Simulation summary

CdZn3Se4 (P-43m) was studied in DFT-r2SCAN, where its highest thickness-shear piezoelectric coupling K² equals 0.1 %, its largest effective e<sub>31</sub> of a substrate-clamped film equals 0.06 C/m2 and its maximum piezoelectric energy-harvesting figure of merit (FOM) equals 0 GPa.

Ca11Mn2N10 (Cm) was studied in r²SCAN and HSE06, where its highest thickness-shear piezoelectric coupling K² equals 28.0 %, its largest effective e<sub>31</sub> of a substrate-clamped film equals 1.82 C/m2 and its maximum piezoelectric energy-harvesting figure of merit (FOM) equals 12.0 GPa.